Calculated properties

* ditin trisulfide [P21/m, No. 11]: r²SCAN+rVV10 c-axis hole mass mh,c 0.15 m0, hole effective mass along the b axis 0.65 m0, mh* (⊥ bc plane) 5.9 m0
* TlCdVBr6 [C2, No. 5]: r²SCAN+U+rVV10 hole mass 20° off [101] 1.2 m0, hole mass 20° off [10−1] 2.7 m0, hole effective mass along the b axis 3.7 m0
* TlBiMgBr6 [P-31c, No. 163]: r²SCAN+rVV10 mh (∥ ab) 1.2 m0, c-axis hole mass mh,c 1.1 m0
* Ba2PdUO6 [C2/m, No. 12]: r2SCAN meta-GGA effective mass of holes at 4° to the c-axis 1.4 m0, hole effective mass along the b axis 2.1 m0, effective mass of holes at 4° to the bc-plane normal 3.1 m0
* LiGeNbO5 [Pnma, No. 62]: r2SCAN meta-GGA hole effective mass along the b axis 2.4 m0, hole effective mass along [100] 3.2 m0, c-axis hole mass mh,c 4.1 m0
* LuYO3 [C2]: r2SCAN meta-GGA effective mass of holes at 10° to the c-axis 3.6 m0, hole effective mass along the b axis 5.8 m0, effective mass of holes at 10° to the bc-plane normal 6.0 m0
* cobalt(III) phosphate [Pna21, No. 33]: r²SCAN+U hole effective mass along the b axis 16 m0, hole effective mass along [100] 16 m0, c-axis hole mass mh,c 28 m0
* digallium pentatelluride [I4/m, No. 87]: r²SCAN+rVV10 mh (∥ ab) 0.35 m0, c-axis hole mass mh,c 2.3 m0